{"compound": "InAlAsSb", "space_group": "Pmm2", "method": "PET-MAD-S 1.6 (machine-learned potential)", "volume of the unit cell (8 atoms) [Å³]": 228.5, "volume per atom [Å³]": 28.56}
{"compound": "Ni8PdPt3Ir4O32", "space_group": "Pmm2", "method": "r2SCAN", "unit cell volume (48 atoms) [Å³]": 487.2}
{"compound": "hexagonal trisodium bismuthide", "space_group": "P63/mmc", "method": "PBEsol", "unit cell volume (8 atoms) [Å³]": 243.6}
{"compound": "RbCd3Cl7", "space_group": "C2/m", "method": "r²SCAN+rVV10", "unit cell volume (Z = 2) [Å³]": 546.9, "volume per atom [Å³]": 24.86}
{"compound": "PdNiCuIn", "space_group": "P-1", "method": "PBEsol", "unit cell volume (Z = 1) [Å³]": 55.56, "volume per atom [Å³]": 13.89}
{"compound": "TiIrF5", "space_group": "Cmmm", "method": "r²SCAN+U", "unit-cell volume [Å³]": 1934, "number of atoms in the cell": 112}
{"compound": "ZnGeO3 (zinc metagermanate)", "space_group": "C2/m", "method": "r2SCAN", "cell volume V [Å³]": 208.0, "number of atoms in the cell": 20}
{"compound": "MgBeZn2S4", "space_group": "I-42m", "method": "N12-SX", "volume of the conventional unit cell (16 atoms) [Å³]": 301.1}